Calculated properties

Within G0W0 from r2SCAN, Ga2GeO5 (Pnnm, no. 58) is found to have a computed excess of the least direct gap over the band gap by G0W0, before the exciton of 0.00 eV.